DFT results

Sc2HfAl9 (P4/mmm)
functional: DFT-r2SCAN
absolute value of the nuclear quadrupole coupling constant of hafnium: 336 MHz
highest-frequency Hf NQR line: 71.9 MHz